SrMg3Pd2 in P6/mmm
functional: r²SCAN
ρλ along the worst axis: 17.0 ×10⁻¹⁶ Ω m²
transport spin polarization P$_t$: 3 %

AlTi$_4$Ge$_6$Si in I$\bar{4}$m2
functional: r²SCAN
ρλ along the worst axis: 105 ×10⁻¹⁶ Ω m²

Ir$_6$Cr$_5$Si in Immm
functional: r²SCAN
ρλ along the worst axis: 52.0 ×10⁻¹⁶ Ω m²

IrNi$_3$Sc$_4$ in Pmmm
functional: r²SCAN
ρλ along the worst axis: 11.4 ×10⁻¹⁶ Ω m²

hexagonal divanadium nitride
functional: r²SCAN
ρλ along the worst axis: 14.6 ×10⁻¹⁶ Ω m²

Sn$_2$Al$_2$Ba in Pnma
functional: r²SCAN
ρλ along the worst axis: 159 ×10⁻¹⁶ Ω m²

ZnRhLaGe$_2$ in I$\bar{4}$m2
functional: r²SCAN
ρλ along the worst axis: 19.9 ×10⁻¹⁶ Ω m²

Co$_4$TiSi$_2$ in P4$_2$/mnm
functional: r²SCAN
ρλ along the worst axis: 15.7 ×10⁻¹⁶ Ω m²
transport spin polarization P$_t$: 52 %